| crystal | space group | system | functional | AIMD crystal volume at 900 K [Å³/atom] |
|---|---|---|---|---|
| Nb7TiMgGe4C6 | No. 6 | temperature: 900, phases: crystal | r²SCAN | 14.92 |